DFT results

Task: estimate the PBEsol result for VFeSb in F-43m.
Answer: formation energy -0.25 eV per atom

Task: estimate the r2SCAN result for Zr5CuAs3 in P6_3/mcm.
Answer: formation energy -0.97 eV per atom

Q: What does r2SCAN give for KPt2P in P63/mmc?
A: The formation energy is -0.36 eV per atom.

When P3N3Cl6 (Pnma) is measured, the formation enthalpy is -194.1 kcal/mol (298 K).
Task: estimate the rev-vdW-DF2 result for PNCl2 (phosphonitrile chloride) in Pna2_1.
Answer: formation energy -0.66 eV per atom

Task: estimate the r2SCAN result for PdSe2 (palladium diselenide) in Pnnm.
Answer: formation energy -0.27 eV per atom

Task: estimate the r2SCAN result for AcScSe2 in R3m.
Answer: formation energy -1.91 eV per atom

Task: estimate the r2SCAN+rVV10 result for K2TaTlPo4 in I-42m.
Answer: formation energy -0.51 eV per atom

Task: estimate the r2SCAN result for GdRhPtSi in Cmcm.
Answer: formation energy -1.27 eV per atom

Task: estimate the PBEsol result for BaPd2P2 in I4/mmm.
Answer: formation energy -0.81 eV per atom

Q: What does r2SCAN give for TeS2 (tellurium disulfide) in P-3m1?
A: The formation energy is 0.11 eV per atom.

Q: What does r2SCAN give for NaMgSCl7 in R3?
A: The formation energy is -1.12 eV per atom.

Task: estimate the r2SCAN+rVV10 result for Rb2TlScCl6 in Fm-3m (no spin).
Answer: formation energy -2.16 eV per atom

Task: estimate the r2SCAN+rVV10 result for NbO2(ClO2) in C2.
Answer: formation energy -1.53 eV per atom

Measurements on In2O3 (Ia-3) find a formation enthalpy of -926 kJ/mol, or -1.92 eV/atom (bixbyite).
Task: estimate the r2SCAN result for cubic indium sesquioxide.
Answer: formation energy -1.85 eV per atom

Task: estimate the r2SCAN result for Zr2Pt in Fd-3m.
Answer: formation energy -0.79 eV per atom

Q: What does r2SCAN give for Rb3LuF6 in P2_1/c?
A: The formation energy is -3.55 eV per atom.